| compound | space group | system | functional | result |
|---|---|---|---|---|
| alpha-Si3N4 | P31c | V on Si's site, site 6c at 0.08 0.51 0 | r²SCAN with HSE06 band edges | spectral width of the emission at T = 300 K (e⁻ capture, initial q = 0) 0.64 eV |
| interface of β-(Al0.625Ga0.375)2O3 with β-AlIn0.25Ga0.75O3, strained to β-Ga2O3 (010) | - | - | a dielectric-dependent hybrid + SOC | ΔE_c (β-AlIn0.25Ga0.75O3 relative to β-(Al0.625Ga0.375)2O3) -0.655 eV; computed band gap of β-(Al0.625Ga0.375)2O3 6.37 eV; computed band gap of β-AlIn0.25Ga0.75O3 5.73 eV |
| CaCo2Sn2 | I4/mmm | - | PBEsol+SOC | electronic density of states near the Fermi level (within about 0.2 eV) 0.659 states/eV per atom |
| 2H-barium nickel trioxide | - | - | r²SCAN+U | density of states effective mass for electrons 6.7 m_0; N_c at 300 K 4.4e+20 per cm³; energy offset of the second conduction band from the first 0.00 eV; hole effective mass 3.6 m_0; m_h* (DOS) 5.6 m_0; valence band effective density of states N_v at 300 K 3.4e+20 per cm³ |
| SrCaSi4 | P-3m1 | - | rSCAN | electronic density of states near the Fermi level (within about 0.2 eV) 0.163 states/eV per atom |
| BaAgI2Br | C2 | - | GGA-PBEsol | E_f -1.40 eV per atom |
| NaBa4P3O | I4/mcm | - | r²SCAN+rVV10 | formation energy relative to the convex hull 11 meV per atom; cohesion energy 4.14 eV per atom; density ρ 4.49 g cm⁻³ |
| OsTe2 | Pnnm | - | HSE06 + SOC | thermopower of the undoped material at 600 K assuming DOS-proportional scattering -158 μV/K; thermopower of the undoped material at 900 K assuming DOS-proportional scattering -189 μV/K |